{"compound": "Nb6CN5", "space_group": "P-6m2, #187", "method": "DFT-r2SCAN", "volume of the unit cell [Å³]": 131.5, "number of formula units Z": 1}